At the r2SCAN+rVV10 with HSE06 band edges level, Ia-3d Gd3Ga5O12(110) on F-43m ZnTe(110) (remark: 4f levels left out) shows a ΔE<sub>v</sub> (Gd<sub>3</sub>Ga<sub>5</sub>O<sub>12</sub> relative to ZnTe) of -1.97 eV and a ΔE<sub>c</sub> (Gd<sub>3</sub>Ga<sub>5</sub>O<sub>12</sub> relative to ZnTe) of 1.20 eV.

According to r2SCAN+U+rVV10, triclinic iron(II) tantalate in P-1 (remark: the magnetic order is undecided) has a max. atomic moment of 3.45 Bohr magnetons, a J<sub>s</sub> of 0.42 T and an energetic preference for ferromagnetism over the lowest-lying alternative ordering of 0.0 meV per magnetic atom. In the lab, FeTa2O6 (P42/mnm) shows an ordered moment of 4.08 μB (for Fe).

At the HSE06 level, YbFe2Ge2 in I4/mmm (no spin) shows a density of electronic states g(E) within roughly 0.4 eV on either side of the Fermi level of 0.678 states/eV per atom and a ΔE relative to the FM-initialized calculation of 1475 meV per Fe atom.

At the r²SCAN level, monoclinic CuGe<sub>2</sub>Y<sub>2</sub> in C2/m (remark: metallic, and in good metals electrons carry most of the heat) shows a ratio of bulk modulus to shear modulus of 1.58, a longitudinal wave velocity of 5.16 km/s, a shear wave velocity of 3.02 km/s, a mean sound speed of 3.35 km/s, a Debye temperature of 366 K and a minimum lattice thermal conductivity of 0.84 W/(m K).

According to r2SCAN+U, monoclinic GaMoO<sub>3</sub> in C2/c has a per-atom electron population of the occupied Ga(4s) states of 0.5, a gallium 4s band centre (filled states only, valence band top at zero) of -7.20 eV, a per-atom electron population of the occupied Ga(4p) states of 0.7, a gallium 4p band centre (filled states only, valence band top at zero) of -5.07 eV, a per-atom electron population of the occupied Mo(4d) states of 4.0 and a molybdenum 4d band centre (filled states only, valence band top at zero) of -2.92 eV.

According to r²SCAN, tetragonal Ga<sub>12</sub>Nd<sub>2</sub>Ni in P4/nbm has a principal component of the electric field gradient at the nickel site of -1.31 ×10²¹ V/m², an electric field gradient asymmetry η at the nickel nucleus of 0.00, an abs(C<sub>Q</sub>) for Ni of 5.14 MHz and a highest pure quadrupole resonance frequency of nickel of 2.57 MHz.

At the r2SCAN+rVV10 level, orthorhombic AgHgIS in P2<sub>1</sub>2<sub>1</sub>2<sub>1</sub> shows a principal component of the electric field gradient at the silver site of -4.65 ×10²¹ V/m², an electric field gradient asymmetry η at the silver nucleus of 0.58, a principal component of the electric field gradient at the sulfur site of -10.1 ×10²¹ V/m², an electric field gradient asymmetry η at the sulfur nucleus of 0.54, an abs(C<sub>Q</sub>) for S of 16.9 MHz and a highest pure quadrupole resonance frequency of sulfur of 8.87 MHz.

According to HSE06, with r2SCAN's spin-orbit correction, rhombohedral MgTe<sub>5</sub>Zn<sub>4</sub> in R3m (light: 520, lifetime: 1, gap: HSE06, bands: semilocal) has a calculated bandgap of the PV cell absorber of 2.18 eV.

According to r²SCAN, cubic Co<sub>6</sub>InLa<sub>12</sub> in Im-3 has a principal component of the electric field gradient at the lanthanum site of 7.10 ×10²¹ V/m², an electric field gradient asymmetry η at the lanthanum nucleus of 0.94, an abs(C<sub>Q</sub>) for La of 35.3 MHz, a highest pure quadrupole resonance frequency of lanthanum of 6.85 MHz, a principal component of the electric field gradient at the cobalt site of -3.50 ×10²¹ V/m² and an electric field gradient asymmetry η at the cobalt nucleus of 0.01.

At the r²SCAN level, monoclinic Ba<sub>2</sub>Pd<sub>6</sub>Sb in C2/m shows a formation energy of -0.56 eV/atom.

According to r²SCAN, triclinic Ag<sub>2</sub>GaS<sub>4</sub>Y in P1 has a per-atom electron population of the occupied Ag(4d) states of 9.8, a silver 4d band centre (filled states only, valence band top at zero) of -3.35 eV, a per-atom electron population of the occupied Y(4d) states of 1.7, a per-atom electron population of the occupied Ga(4s) states of 1.0, a gallium 4s band centre (filled states only, valence band top at zero) of -8.00 eV and a per-atom electron population of the occupied Ga(4p) states of 1.7.

At the r2SCAN+rVV10 level, In<sub>35.3</sub>Si<sub>3.9</sub>O<sub>60.8</sub> glass (remark: a learned potential made the glass; this method failed its lab check; its conductivities tend to be low) shows an Allen-Feldman thermal conductivity at 100 K of 0.432 W/(m K), an Allen-Feldman thermal conductivity at 150 K of 0.559 W/(m K), an Allen-Feldman thermal conductivity at 200 K of 0.645 W/(m K), an Allen-Feldman thermal conductivity at 250 K of 0.703 W/(m K), an Allen-Feldman thermal conductivity at 400 K of 0.790 W/(m K) and an Allen-Feldman thermal conductivity at 500 K of 0.815 W/(m K).

According to PBE+U, orthorhombic perovskite sodium manganese trifluoride has an incompressibility of 58 GPa.

According to r2SCAN+rVV10, Mg2Al2S5 in P-3m1 has a 298 K rms displacement ⟨u_c²⟩^(1/2) of magnesium atoms of 0.108 Å, a root mean square atomic displacement (Mg, ⊥ c, 298 K) of 0.101 Å, a 298 K rms displacement ⟨u_c²⟩^(1/2) of aluminum atoms of 0.098 Å, a root mean square atomic displacement (Al, ⊥ c, 298 K) of 0.091 Å, a 298 K rms displacement ⟨u_c²⟩^(1/2) of sulfur atoms of 0.096 Å and a root mean square atomic displacement (S, ⊥ c, 298 K) of 0.094 Å.

According to r2SCAN+rVV10, Tl3TmY2S6 in C2/m has an E(VB) − E(VB−1) of 1.04 eV.

At the r²SCAN level, In3Ga2P4As in Imm2 (-1.5% biaxial strain in the (001) plane, other dimensions held) shows a lowest zone-center optical phonon frequency (negative if imaginary) of 50.92 1/cm.

At the r²SCAN level, tetragonal PdTiV<sub>2</sub> in P4<sub>2</sub>/mmc shows a formation energy of -0.22 eV/atom.

At the r2SCAN+D3(BJ) level, trigonal Nb<sub>4</sub>S<sub>7</sub>Te in P3m1 shows a density of electronic states g(E) within roughly 0.4 eV on either side of the Fermi level of 0.523 states/eV per atom, a Γ-point frequency of the computational cell's topmost phonon branch of 385.4 1/cm and an excess enthalpy over a mechanical mixture of P-3m1 NbTe<sub>2</sub> and P-3m1 NbS<sub>2</sub> of 8.088 meV per atom.

At the r²SCAN level, Y5GeAs4 in I4/m shows an imaginary part of the dielectric constant due to interband transitions at 3 eV of 7.8 and an imaginary part of the dielectric constant due to interband transitions at 5 eV of 9.1.

At the r²SCAN level, monoclinic BaGa<sub>2</sub>Mg<sub>2</sub>N<sub>4</sub> in Cm shows a principal component of the electric field gradient at the barium site of 4.74 ×10²¹ V/m², an electric field gradient asymmetry η at the barium nucleus of 0.13, an abs(C<sub>Q</sub>) for Ba of 27.0 MHz and a highest pure quadrupole resonance frequency of barium of 13.6 MHz.

According to r2SCAN+rVV10, rhombohedral Cl<sub>6</sub>InKTl<sub>2</sub> in R-3 has an energy above the convex hull of 30 meV per atom, a cohesion energy of 3.16 eV/atom, a density ρ of 4.32 g/cm3 and a ΔH<sub>f</sub> (incl. SOC) of -1.509 eV/atom.

At the r²SCAN level, orthorhombic Ag<sub>2</sub>Ba<sub>2</sub>O<sub>2</sub>Se<sub>2</sub>Zn in Cmce shows an energy above the convex hull of 21 meV per atom, a cohesion energy of 4.06 eV/atom and a density ρ of 6.68 g/cm3.

According to Boltzmann equation in r2SCAN, with Mg's mass set to 101, pyrite-type magnesium ditelluride (temperature: 300, mass of: Mg, mass: 101.0) has a relative coherence contribution to the lattice thermal conductivity at room temperature (BTE, r2SCAN, one element's mass changed) of 6.00 %, a four-phonon contribution to the total scattering rate of heat-carrying phonons at room temperature with one element's mass modified (BTE, r2SCAN) of 9.0 %, a mean free path Λ<sub>50</sub> at which the normalized cumulative κ<sub>lat</sub> reaches 0.5 (r²SCAN BTE, one element's mass modified, T = 300 K) of 25.6 nm, a lattice thermal conductivity along the a axis at room temperature from the Boltzmann transport equation in r2SCAN with the atomic mass of one element changed of 2.17 W/(m K), a phonon thermal conductivity along the b axis at room temperature from r²SCAN Boltzmann transport calculations with the mass of one atomic species modified of 2.17 W/(m K) and a c-axis lattice thermal conductivity at room temperature from the Boltzmann transport equation in r2SCAN with the atomic mass of one element altered of 2.17 W/(m K).

At the HSE06 + SOC level, p-type transport in monoclinic antimony phosphate in P2<sub>1</sub>/m shows a maximum PF/τ at room temperature of 9.4 ×10¹⁰ W/(m K² s), a maximum PF/τ at 600 K of 30 ×10¹⁰ W/(m K² s) and a maximum PF/τ at 900 K of 55 ×10¹⁰ W/(m K² s).